trigonal In2Sc4CN (P-3m1, trigonal)
functional: r²SCAN
ε2 at 3 eV excluding the intraband (Drude) term: 8.4
ε2 at 5 eV excluding the intraband (Drude) term: 8.5

monoclinic Zn2RuLa2 (C2/m, monoclinic)
functional: r²SCAN
ε2 at 0.5 eV excluding the intraband (Drude) term: 71
ε2 at 0.75 eV excluding the intraband (Drude) term: 46
ε2 at 1 eV excluding the intraband (Drude) term: 37
ε2 at 1.25 eV excluding the intraband (Drude) term: 32
ε2 at 1.5 eV excluding the intraband (Drude) term: 30
ε2 at 2 eV excluding the intraband (Drude) term: 22

orthorhombic Ga2Pd2Hf (Pmmn, orthorhombic)
functional: r²SCAN
ε2 at 0.5 eV excluding the intraband (Drude) term: 72
ε2 at 0.75 eV excluding the intraband (Drude) term: 55
ε2 at 1 eV excluding the intraband (Drude) term: 40
ε2 at 1.25 eV excluding the intraband (Drude) term: 27
ε2 at 1.5 eV excluding the intraband (Drude) term: 20
ε2 at 2 eV excluding the intraband (Drude) term: 18

orthorhombic Ag2Sr (Imma, orthorhombic)
functional: r²SCAN
ε2 at 0.5 eV excluding the intraband (Drude) term: 55
ε2 at 0.75 eV excluding the intraband (Drude) term: 31
ε2 at 1 eV excluding the intraband (Drude) term: 18
ε2 at 1.25 eV excluding the intraband (Drude) term: 18
ε2 at 1.5 eV excluding the intraband (Drude) term: 19
ε2 at 2 eV excluding the intraband (Drude) term: 14

tetragonal Zn4Pd2Sr (P4_2/mnm, tetragonal)
functional: r²SCAN
ε2 at 3 eV excluding the intraband (Drude) term: 11
ε2 at 5 eV excluding the intraband (Drude) term: 4.8

orthorhombic NiLuC2 (Amm2, orthorhombic)
functional: r²SCAN
ε2 at 0.5 eV excluding the intraband (Drude) term: 2.4
ε2 at 0.75 eV excluding the intraband (Drude) term: 6.2
ε2 at 1 eV excluding the intraband (Drude) term: 6.2
ε2 at 1.25 eV excluding the intraband (Drude) term: 6.7
ε2 at 1.5 eV excluding the intraband (Drude) term: 8.6
ε2 at 2 eV excluding the intraband (Drude) term: 15

Mg14InSn (P4/mmm)
functional: r²SCAN
ε2 at 0.5 eV excluding the intraband (Drude) term: 116
ε2 at 0.75 eV excluding the intraband (Drude) term: 82
ε2 at 1 eV excluding the intraband (Drude) term: 55
ε2 at 1.25 eV excluding the intraband (Drude) term: 38
ε2 at 1.5 eV excluding the intraband (Drude) term: 28
ε2 at 2 eV excluding the intraband (Drude) term: 14

monoclinic Nb2ZrCa3N6 (C2/m, monoclinic)
functional: r²SCAN
ε2 at 3 eV excluding the intraband (Drude) term: 8.6
ε2 at 5 eV excluding the intraband (Drude) term: 3.0

Y3Rh2Ga9 (Immm)
functional: r²SCAN
ε2 at 3 eV excluding the intraband (Drude) term: 17
ε2 at 5 eV excluding the intraband (Drude) term: 11

tetragonal ZnAg2 (I4/mmm, tetragonal)
functional: r²SCAN
ε2 at 0.5 eV excluding the intraband (Drude) term: 26
ε2 at 0.75 eV excluding the intraband (Drude) term: 21
ε2 at 1 eV excluding the intraband (Drude) term: 9.8
ε2 at 1.25 eV excluding the intraband (Drude) term: 7.8
ε2 at 1.5 eV excluding the intraband (Drude) term: 3.2
ε2 at 2 eV excluding the intraband (Drude) term: 1.6

cubic Rh6Y2SiB (Fm-3m, cubic)
functional: r²SCAN
ε2 at 3 eV excluding the intraband (Drude) term: 12
ε2 at 5 eV excluding the intraband (Drude) term: 6.6

Ca2Au7Zn2 (C2/m)
functional: r²SCAN
ε2 at 0.5 eV excluding the intraband (Drude) term: 101
ε2 at 0.75 eV excluding the intraband (Drude) term: 53
ε2 at 1 eV excluding the intraband (Drude) term: 37
ε2 at 1.25 eV excluding the intraband (Drude) term: 27
ε2 at 1.5 eV excluding the intraband (Drude) term: 18
ε2 at 2 eV excluding the intraband (Drude) term: 10